Q: What does PBEsol + SOC give for orthorhombic NiCuAuZn in Pmmm?
A: The Tc with μ* = 0.10 is 0.00 K and the Tc with μ* = 0.16 is 0.00 K.

Q: What does r2SCAN meta-GGA give for Nb₂CS MAX phase?
A: The Tc with μ* = 0.10 is 14 K and the Tc with μ* = 0.16 is 9.1 K.

Q: What does r2SCAN meta-GGA give for rhombohedral Y₂VIr₃ in R3̄m?
A: The Tc with μ* = 0.10 is 0.17 K and the Tc with μ* = 0.16 is 0.00 K.